crystal; symmetry; method; remark; result
cubic cobalt chromium oxide (Co₂Cr₃O₁₂); P2₁3, no. 198; r2SCAN meta-GGA; -; net magnetic moment 0.00 μB/formula unit
monoclinic Ir₂SbAsTe₂; Pc, no. 7; r2SCAN meta-GGA; -; magnetic moment 0.00 μB per formula unit
monoclinic KCrH₂F₆; C2/c, no. 15; r2SCAN+U; -; net magnetic moment 3.0 μB/formula unit
orthorhombic Co-Ag-Ir compound Co₂Ag₃Ir₃; Amm2, no. 38; r2SCAN meta-GGA; another spin order may be lower; net moment per formula unit 6.44 μB
trigonal sodium strontium phosphide (Na₂₀Sr₆P₃); P3̄, no. 147; r2SCAN meta-GGA; -; total magnetic moment per formula unit 0.00 μB
gaspéite (NiCO₃); -; MS2; -; net moment 0.00 μB/formula unit
monoclinic lutetium cobalt molybdenum oxide (Lu₂CoMoO₆); P2₁/m, no. 11; r2SCAN+U; -; total magnetic moment 0.00 μB/formula unit
tetragonal CuHg₂BS₄; I4̄2m, no. 121; r2SCANh; -; total spin moment 0.00 μB per formula unit
trigonal Ga₃AlTeSe₃; P3m1, no. 156; r2SCAN+D4; -; total magnetic moment per formula unit 0.00 μ_B
Co3Ni; P4/mmm; r2SCAN meta-GGA; -; magnetic moment per formula unit 6.24 μB
monoclinic SnGeI₄; P2/c, no. 13; rev-vdW-DF2; -; magnetic moment 0.00 μB per formula unit
LiPt3B; P-62m; r2SCAN meta-GGA; -; total magnetic moment per formula unit 0.00 μB